Simulation summary

In$_4$Se$_3$S$_2$ (P2$_1$/m, #11) by hybrid DFT (HSE06) => calculated least direct gap 1.25 eV
YUO$_4$ (yttrium uranium oxide) (R-3m, #166) by hybrid DFT (HSE06) => calculated least direct gap 2.86 eV
SmCsP$_4$O$_{12}$ (P2$_1$/c, #14) by hybrid DFT (HSE06) (remark: 4f levels left out) => calculated least direct gap 7.60 eV
CsTlTiBr6 (P312) by hybrid DFT (HSE06) => calculated least direct gap 2.43 eV, calculated band gap with spin-orbit coupling 2.25 eV, calculated least direct gap with spin-orbit coupling 2.31 eV
C$_5$H$_7$Br$_2$ClN$_2$O (P2$_1$/c, #14) by hybrid DFT (HSE06) => calculated least direct gap 3.36 eV, calculated band gap with spin-orbit coupling 3.36 eV
Bi2PtO4 (P4/ncc) by hybrid DFT (HSE06) => calculated least direct gap 0.77 eV, calculated band gap with spin-orbit coupling 0.23 eV, calculated least direct gap with spin-orbit coupling 0.43 eV
Cs$_2$RbTlO$_3$ (cesium rubidium thallium oxide) (C2/m, #12) by hybrid DFT (HSE06) => calculated least direct gap 3.07 eV, calculated band gap with spin-orbit coupling 3.02 eV, calculated least direct gap with spin-orbit coupling 3.08 eV
AgC$_4$N$_3$ (Ima2, #46) by hybrid DFT (HSE06) => calculated least direct gap 4.74 eV